Calculated properties

When Ag2AuF (space group R3m) is calculated with DFT-r2SCAN, the density of states at the Fermi level is 0.15 per eV per atom.
When Cd1 Sb2 Sn1 (space group I-42d) is calculated with r2SCAN+rVV10, the V/N is 34.4 Å^3/atom.
We ran r2SCAN+rVV10 with HSE06 band edges on Pnma P2O5(100) on Pnna GeAsSe(001) and found that its valence band discontinuity ΔE<sub>v</sub> (positive if higher in the film) is -4.73 eV and its conduction band discontinuity ΔE<sub>c</sub> (positive if higher in the film) is 0.60 eV.
When Si(100) with a WIr overlayer is calculated with r2SCAN with HSE06 band edges (remark: this method failed its lab check), the barrier height Φ<sub>Bn</sub> is 0.62 eV and the barrier height Φ<sub>Bp</sub> is 0.50 eV.
When Cr1 Fe14 Ir1 (space group Cmmm) is calculated with r2SCAN with spin–orbit coupling, the μ₀M_spin is 2.12 T.
When As3 Ga1 In4 P2 (space group R3m) is calculated with DFT-r2SCAN (remark: without LO-TO splitting), the highest optical phonon frequency at Γ is 331 cm⁻¹.
We ran r2SCAN+U shifted to the HSE06 gap on Ca1 Ni2 O4 (space group P-1) and found that its computed offset of the absorption onset above the band gap is 0.36 eV, its direct optical absorption onset E<sub>onset</sub> at 10 μm⁻¹ is 3.67 eV, its direct absorption coefficient at 589 nm is 0.00 per μm and its ideal solar conversion efficiency of a 0.5 micron thick PV cell without phonon-assisted absorption is 7.3 %.
When UBC (space group Cmcm) (+2.4% biaxial strain in the (001) plane) is calculated with TM, the V/N is 11.8 Å^3/atom.